Computed values

Formula & Symmetry & Theory & Remark & Result \\
\hline
BaK$_4$O$_9$Si$_3$ & Ama2 & r2SCAN meta-GGA & - & highest phonon frequency 1086 cm-1; highest longitudinal phonon frequency at gamma 1083 cm-1; mean phonon frequency 376 cm-1; Debye temperature of the mean phonon frequency 720 K; widest phonon gap 198 cm-1; zero point energy 69.8 meV/atom \\
ilmenite NaO$_3$Sb & - & r2SCAN meta-GGA & - & highest phonon frequency 693 cm-1; highest longitudinal phonon frequency at gamma 693 cm-1; mean phonon frequency 366 cm-1; Debye temperature of the mean phonon frequency 702 K; widest phonon gap 88 cm-1; zero point energy 68.1 meV/atom \\
CuMnP$_2$S$_6$ & C2 & r²SCAN+rVV10 & may be too low, without LO-TO splitting & highest phonon frequency 604 cm-1 \\
Sn3F8 & P21/c & r²SCAN+rVV10 & - & highest phonon frequency 605 cm-1; highest longitudinal phonon frequency at gamma 605 cm-1; mean phonon frequency 240 cm-1; Debye temperature of the mean phonon frequency 460 K; widest phonon gap 57 cm-1; zero point energy 44.6 meV/atom \\
copper molybdenum fluoride (CuMoF$_6$) & P$\bar{1}$ & r²SCAN+U & - & highest phonon frequency 672 cm-1; highest longitudinal phonon frequency at gamma 672 cm-1; mean phonon frequency 284 cm-1; Debye temperature of the mean phonon frequency 545 K; widest phonon gap 26 cm-1; zero point energy 52.8 meV/atom \\
AsPSiZn & I2$_1$2$_1$2$_1$ & r2SCAN meta-GGA & - & highest phonon frequency 480 cm-1; highest longitudinal phonon frequency at gamma 480 cm-1; mean phonon frequency 251 cm-1; Debye temperature of the mean phonon frequency 481 K; widest phonon gap 52 cm-1; zero point energy 46.6 meV/atom \\
silver bismuth fluoride (Ag$_3$BiF$_7$) & Cm & r2SCAN meta-GGA & may be too low, without LO-TO splitting & highest phonon frequency 447 cm-1 \\
RbO2H2F & P-421m & r2SCAN meta-GGA & - & highest phonon frequency 3162 cm-1; mean phonon frequency 760 cm-1; Debye temperature of the mean phonon frequency 1458 K; widest phonon gap 1302 cm-1; zero point energy 141.4 meV/atom; isochoric specific heat at 298 K 0.665 J/(g K) \\
GdMn3V4O12 & R-3 & r²SCAN+U & has imaginary modes; may be too low, without LO-TO splitting & highest phonon frequency 621 cm-1 \\
MoN$_2$O$_8$ & P2$_1$/c & r²SCAN+rVV10 & - & highest phonon frequency 1713 cm-1; highest longitudinal phonon frequency at gamma 1713 cm-1 \\
copper indium telluride (CuIn$_5$Te$_8$) & P$\bar{4}$2m & r²SCAN+rVV10 & - & highest phonon frequency 191 cm-1; mean phonon frequency 108 cm-1; Debye temperature of the mean phonon frequency 206 K; widest phonon gap 9 cm-1; zero point energy 20.0 meV/atom; isochoric specific heat at 298 K 0.205 J/(g K) \\
SrScSi4N7 & P63mc & r2SCAN meta-GGA & - & highest phonon frequency 1064 cm-1; highest longitudinal phonon frequency at gamma 1064 cm-1; mean phonon frequency 523 cm-1; Debye temperature of the mean phonon frequency 1003 K; widest phonon gap 33 cm-1; zero point energy 97.3 meV/atom \\
Li2CoGeS4 & Pc & r2SCAN meta-GGA & - & highest phonon frequency 433 cm-1; highest longitudinal phonon frequency at gamma 433 cm-1; mean phonon frequency 253 cm-1; Debye temperature of the mean phonon frequency 486 K; widest phonon gap 31 cm-1; zero point energy 47.1 meV/atom \\
Rb2Na4Co2O5 & P42/mnm & r²SCAN+U & - & highest phonon frequency 698 cm-1; highest longitudinal phonon frequency at gamma 696 cm-1; mean phonon frequency 230 cm-1; Debye temperature of the mean phonon frequency 442 K; widest phonon gap 191 cm-1; zero point energy 42.8 meV/atom \\
Gd2O2Se & P-3m1 & r2SCAN meta-GGA & - & highest phonon frequency 544 cm-1; highest longitudinal phonon frequency at gamma 530 cm-1; mean phonon frequency 238 cm-1; Debye temperature of the mean phonon frequency 457 K; widest phonon gap 56 cm-1; zero point energy 44.3 meV/atom \\
rhodium tungsten oxide (Rh$_2$WO$_6$) & P4$_2$/mnm & r2SCAN meta-GGA & has imaginary modes; may be too low, without LO-TO splitting & highest phonon frequency 826 cm-1 \\
P$_2$Se$_6$Zn$_2$ & R$\bar{3}$ & r²SCAN+rVV10 & - & highest phonon frequency 484 cm-1; mean phonon frequency 180 cm-1; Debye temperature of the mean phonon frequency 345 K; widest phonon gap 119 cm-1; zero point energy 33.4 meV/atom; isochoric specific heat at 298 K 0.343 J/(g K) \\
calcium yttrium sulfide (CaY$_2$S$_4$) & Fd$\bar{3}$m & r²SCAN+rVV10 & - & highest phonon frequency 359 cm-1; highest longitudinal phonon frequency at gamma 359 cm-1; mean phonon frequency 197 cm-1; Debye temperature of the mean phonon frequency 377 K; widest phonon gap 24 cm-1; zero point energy 36.6 meV/atom \\
K$_3$O$_3$Sb & P2$_1$3 & r2SCAN meta-GGA & - & highest phonon frequency 683 cm-1; highest longitudinal phonon frequency at gamma 683 cm-1; mean phonon frequency 225 cm-1; Debye temperature of the mean phonon frequency 431 K; widest phonon gap 255 cm-1; zero point energy 41.8 meV/atom \\
CdZnTe2 & P3m1 & r²SCAN+rVV10 & - & highest phonon frequency 196 cm-1; highest longitudinal phonon frequency at gamma 196 cm-1; mean phonon frequency 113 cm-1; Debye temperature of the mean phonon frequency 216 K; widest phonon gap 0 cm-1; zero point energy 21.0 meV/atom \\
BO$_3$Y & Cmcm & r2SCAN meta-GGA & - & highest phonon frequency 1207 cm-1; mean phonon frequency 514 cm-1; Debye temperature of the mean phonon frequency 986 K; widest phonon gap 51 cm-1; zero point energy 95.6 meV/atom; isochoric specific heat at 298 K 0.528 J/(g K) \\
Zn3GaCr8S16 & R3m & r2SCAN meta-GGA & - & highest phonon frequency 391 cm-1; mean phonon frequency 247 cm-1; Debye temperature of the mean phonon frequency 475 K; widest phonon gap 0 cm-1; zero point energy 46.0 meV/atom; isochoric specific heat at 298 K 0.514 J/(g K) \\
yttrium chromium oxide (Y$_2$Cr$_2$O$_7$) & I4$_1$/a & r²SCAN+U & - & highest phonon frequency 733 cm-1; mean phonon frequency 358 cm-1; Debye temperature of the mean phonon frequency 687 K; widest phonon gap 9 cm-1; zero point energy 66.6 meV/atom; isochoric specific heat at 298 K 0.533 J/(g K) \\
scandium telluride (Sc$_2$Te$_3$) & P$\bar{3}$1c & r²SCAN+rVV10 & - & highest phonon frequency 281 cm-1; mean phonon frequency 136 cm-1; Debye temperature of the mean phonon frequency 260 K; widest phonon gap 20 cm-1; zero point energy 25.2 meV/atom; isochoric specific heat at 298 K 0.253 J/(g K) \\
KBr2F8 & C2/m & r²SCAN+rVV10 & has imaginary modes; may be too low, without LO-TO splitting & highest phonon frequency 607 cm-1 \\
HO$_5$Rb$_5$Si & C2/m & r2SCAN meta-GGA & - & highest phonon frequency 3785 cm-1; mean phonon frequency 363 cm-1; Debye temperature of the mean phonon frequency 697 K; widest phonon gap 2889 cm-1; zero point energy 67.5 meV/atom; isochoric specific heat at 298 K 0.453 J/(g K) \\
ClGa$_3$Na$_4$O$_{12}$Si$_3$ & P$\bar{4}$3n & r2SCAN meta-GGA & - & highest phonon frequency 1051 cm-1; mean phonon frequency 412 cm-1; Debye temperature of the mean phonon frequency 790 K; widest phonon gap 253 cm-1; zero point energy 76.6 meV/atom; isochoric specific heat at 298 K 0.670 J/(g K) \\
nickel chromium oxide (Ni$_3$Cr$_2$O$_8$) & C222$_1$ & r²SCAN+U & may be too low, without LO-TO splitting & highest phonon frequency 887 cm-1 \\
gallium zirconium iodide (Ga$_2$ZrI$_6$) & R$\bar{3}$ & r²SCAN+rVV10 & - & highest phonon frequency 203 cm-1; highest longitudinal phonon frequency at gamma 203 cm-1; mean phonon frequency 85 cm-1; Debye temperature of the mean phonon frequency 162 K; widest phonon gap 35 cm-1; zero point energy 15.7 meV/atom \\
farringtonite-type Co$_2$MgO$_8$P$_2$ & - & r²SCAN+U & - & highest phonon frequency 1170 cm-1; highest longitudinal phonon frequency at gamma 1169 cm-1; mean phonon frequency 475 cm-1; Debye temperature of the mean phonon frequency 911 K; widest phonon gap 306 cm-1; zero point energy 88.3 meV/atom \\
FFeO & Pnma & r²SCAN+U & - & highest phonon frequency 765 cm-1; mean phonon frequency 338 cm-1; Debye temperature of the mean phonon frequency 649 K; widest phonon gap 0 cm-1; zero point energy 62.9 meV/atom; isochoric specific heat at 298 K 0.650 J/(g K) \\
B$_2$GeMgO$_6$ & R$\bar{3}$ & r2SCAN meta-GGA & - & highest phonon frequency 1431 cm-1; highest longitudinal phonon frequency at gamma 1431 cm-1; mean phonon frequency 578 cm-1; Debye temperature of the mean phonon frequency 1109 K; widest phonon gap 273 cm-1; zero point energy 107.5 meV/atom \\